| crystal | functional | remark | result | measured |
|---|---|---|---|---|
| V3B4(001)/AgIn5Se8(001) | r2SCAN+rVV10 with HSE06 band edges | this method failed a lab check: a barrier's change between two metals on one substrate | n-type Schottky barrier 0.57 eV; p-type Schottky barrier 0.61 eV | - |
| I4/mmm TiAl3(001) on Cmce BaSiN2(010) | r2SCAN+rVV10 with HSE06 band edges | this method failed a lab check: a barrier's change between two metals on one substrate | n-type Schottky barrier 3.68 eV; p-type Schottky barrier 0.45 eV | - |
| GaSb(001)–VP interface | r2SCAN with HSE06 band edges | this method failed its lab check | n-type Schottky barrier 0.50 eV; p-type Schottky barrier 0.03 eV | - |
| Ta(110) on TiO2(110) (brookite structure) | r2SCAN+rVV10 with HSE06 band edges | - | n-type Schottky barrier 0.27 eV | - |
| RuO2(110)/TiO2(110) [P4_2/mnm] | r2SCAN+rVV10 with HSE06 band edges | this method failed a lab check: a barrier's change between two metals on one substrate | n-type Schottky barrier 1.67 eV; p-type Schottky barrier 1.71 eV | - |
| P63/mmc C(0001) on Pnma BaSi2O5(100) | r2SCAN+rVV10 with HSE06 band edges | this method failed a lab check: a barrier's change between two metals on one substrate | n-type Schottky barrier 5.01 eV; p-type Schottky barrier 1.67 eV | - |
| Ni(001) on HfO2(110) (polar orthorhombic hafnia structure) | r2SCAN+rVV10 with HSE06 band edges | - | n-type Schottky barrier 2.97 eV | Ni on HfO2: Schottky barrier for electrons 3.4 eV (ALD film on (100) Si, internal photoemission) |
| BeTe(110)–YSn3 interface | r2SCAN with HSE06 band edges | this method failed its lab check | n-type Schottky barrier 1.53 eV; p-type Schottky barrier 0.88 eV | - |
| ZnO(000-1)–ZrH interface | r2SCAN with HSE06 band edges | this method failed its lab check | n-type Schottky barrier 0.44 eV; p-type Schottky barrier 2.06 eV | - |
| CdS(10-10)–Ga interface | r2SCAN with HSE06 band edges | this method failed a lab check: a barrier's change between two contacts on one III–V crystal; this method failed a lab check: a barrier's change between two nitrides or other such compounds on Si or Ge | n-type Schottky barrier -0.0325 eV; p-type Schottky barrier 2.20 eV | - |
| Cmc21 MoP2(010) on Pnma LaAsTe(001) | r2SCAN+rVV10 with HSE06 band edges | this method failed a lab check: a barrier's change between two metals on one substrate | n-type Schottky barrier 0.27 eV | - |
| CuSe2(010)/Al6Ge5(10-11) | r2SCAN+rVV10 with HSE06 band edges | this method failed a lab check: a barrier's change between two metals on one substrate | n-type Schottky barrier 0.75 eV; p-type Schottky barrier 0.06 eV | - |
| Bi3Se4(0001)/MoSe2(0001) | r2SCAN+rVV10 with HSE06 band edges | this method failed a lab check: a barrier's change between two metals on one substrate | n-type Schottky barrier 0.821 eV; p-type Schottky barrier 0.581 eV | - |
| IrTe2/PtTe2 monolayer contact | r2SCAN+rVV10 with HSE06 band edges | this method failed a lab check: a barrier's change between two contacts, against spectra | n-type Schottky barrier 0.718 eV; p-type Schottky barrier -0.0667 eV | - |
| AlN(0001)–NiB interface | r2SCAN with HSE06 band edges | this method failed its lab check | n-type Schottky barrier 3.15 eV; p-type Schottky barrier 2.46 eV | - |
| AlP(110)–LaPt2 interface | r2SCAN with HSE06 band edges | this method failed its lab check | n-type Schottky barrier 0.65 eV; p-type Schottky barrier 1.61 eV | - |
| MoSi2(101)/BaBiO3(010) | r2SCAN+rVV10 with HSE06 band edges | this method failed a lab check: a barrier's change between two metals on one substrate | n-type Schottky barrier -0.127 eV; p-type Schottky barrier 0.715 eV | - |
| Ag(111)/KNO3(11-20) | r2SCAN+rVV10 with HSE06 band edges | this method failed a lab check: a barrier's change between two metals on one substrate | n-type Schottky barrier 1.21 eV; p-type Schottky barrier 3.84 eV | - |
| N-terminated diamond(001)–Pd3Sn interface | r2SCAN with HSE06 band edges | this method failed its lab check | n-type Schottky barrier 3.42 eV; p-type Schottky barrier 1.87 eV | - |
| YPt3(110)/CaPtO3(110) | r2SCAN+rVV10 with HSE06 band edges | this method failed a lab check: a barrier's change between two metals on one substrate | n-type Schottky barrier 2.11 eV; p-type Schottky barrier 0.997 eV | - |
| BaMoO3(110)/CuBSe2(101) | r2SCAN+rVV10 with HSE06 band edges | this method failed a lab check: a barrier's change between two metals on one substrate | n-type Schottky barrier 1.47 eV; p-type Schottky barrier 0.88 eV | - |
| AuSn(10-10)/Sr2TiO4(110) | r2SCAN+rVV10 with HSE06 band edges | this method failed a lab check: a barrier's change between two metals on one substrate | n-type Schottky barrier 0.179 eV; p-type Schottky barrier 3.36 eV | - |
| Ti3SiC2(0001)/InSe(0001) [P6_3/mmc] | r2SCAN+rVV10 with HSE06 band edges | this method failed a lab check: a barrier's change between two metals on one substrate | n-type Schottky barrier 0.62 eV; p-type Schottky barrier 0.50 eV | - |
| P6/mmm La10Si8O3(10-10) on Pnma GeSe(100) | r2SCAN+rVV10 with HSE06 band edges | this method failed a lab check: a barrier's change between two metals on one substrate | n-type Schottky barrier 0.50 eV; p-type Schottky barrier 0.83 eV | - |